Computed values

Within HSE06+BSE, C4Cl3CoO4Si (space group R3) (+1.5% uniaxial strain along [11-20]) is found to have an energy of the first bright exciton of 3.093 eV and a refractive index n at 589 nm with electron-hole interaction of 1.792.

Pnnm PtO2(010) on C2/m Ga2O3(100) was studied in r2SCAN+rVV10 with HSE06 band edges, where its valence band offset Ev(PtO2) − Ev(Ga2O3) equals 1.36 eV and its conduction band offset Ec(PtO2) − Ec(Ga2O3) equals -0.694 eV.

Ca3SbP (space group R3c, No. 161) was studied in AFQMC on cohesion (with the RPA's size correction), where its E_coh (AFQMC) equals 3.56 eV/atom and its proportion of the cohesion energy arising from correlation effects equals 38 %.

Within HSE06, holes trapped by the film itself in amorphous niobium-oxygen (28.6 at.% Nb and 71.4 at.% O) (mean of the individual site values) (remark: this method missed its lab check; a learned potential made the glass; only 1 of 6 sites gave a value) is found to have a vertical transition level (+2 → +1) relative to the valence band maximum of 4.35 eV and an Ec − E_vert(+2→+1) of -0.03 eV.

Within r2SCAN+U+rVV10, FeOCl (space group Pmmn, No. 59) (calculated at 600 K) is found to have a cutoff frequency for 50% of the phonon heat transport of 58 1/cm and a cutoff frequency for 90% of the phonon heat transport of 285 1/cm.

Within PBEsol, 4H-SiC (space group P63mc, No. 186) (applied [1-100]–[0001] shear of +3.6%) is found to have a me* of 0.35 m_e. Measurements on unstrained SiC (4H, P63mc) find an electron mass of 0.4 m_e (per valley with 3 valleys, used for Richardson constant on (0001)).

HoAgKCl5 (space group C2/c, No. 15) was studied in r2SCAN+rVV10 (remark: 4f levels left out), where its energy above the ground-state hull equals 56 meV per atom and its density ρ equals 3.60 g cm⁻³.

UCs2Cl6 (space group P-3m1, No. 164) was studied in r2SCAN+U, where its 1D u_rms(Cs) at 298 K equals 0.188 Å, its 1D u_rms(U) at 298 K equals 0.140 Å and its 1D u_rms(Cl) at 298 K equals 0.193 Å.

Within HSE06 with spin–orbit coupling, the junction between In0.4375Ga0.5625As0.75P0.25 and In0.1875Al0.75Ga0.0625As (substrate: InP(001)) is found to have a conduction band offset Ec(In0.1875Al0.75Ga0.0625As) − Ec(In0.4375Ga0.5625As0.75P0.25) of 0.620 eV, a valence band offset Ev(In0.4375Ga0.5625As0.75P0.25) − Ev(In0.1875Al0.75Ga0.0625As) of 0.287 eV, a theoretical band gap Eg of In0.4375Ga0.5625As0.75P0.25 of 0.808 eV and a theoretical band gap Eg of In0.1875Al0.75Ga0.0625As of 1.716 eV.

Within r2SCAN with HSE06 band edges, a Vac_{Al} center in AlSr2BaO4F (space group I4/mcm, No. 140) is found to have a N_unpaired (q = -3) of 0.00.

Zn2MoTi5 (space group I4/mmm, No. 139) was studied in r2SCAN, where its nearest-neighbour Ti–Mo distance equals 2.74 Å, its closest Ti–Ti contact distance equals 2.74 Å and its nearest-neighbour Ti–Zn distance equals 2.76 Å.

SnInMgSc (space group Pmmm, No. 47) was studied in r2SCAN, where its interband ε2 at 0.5 eV equals 41, its interband ε2 at 0.75 eV equals 25, its interband ε2 at 1 eV equals 24, its interband ε2 at 1.25 eV equals 24, its interband ε2 at 1.5 eV equals 36 and its interband ε2 at 2 eV equals 23.